DFT results

* largely disordered Ir3Pb/amorphous Al2O3 stack: r²SCAN with HSE06 band edges (remark: a learned potential made the glass; doubtful) p-type Schottky barrier height 3.565 eV